First-principles data

Nb3MoRu2 (P4/mmm) (+1.5% uniaxial strain along [001], other dimensions held) was studied in WC, where its theoretical band gap Eg equals 0.00 eV.
The (101̄) facet of RhGa₂ScO₆ (P1̄, #2) was studied in r²SCAN, where its E_vac − E_VBM equals 6.08 eV.